DFT results

1. Mn₂Ni₁₅Sc₂ in R3̄m: r²SCAN mean Bader charge on scandium atoms 1.68 e, mean Bader charge on manganese atoms 0.60 e, mean Bader charge on nickel atoms -0.30 e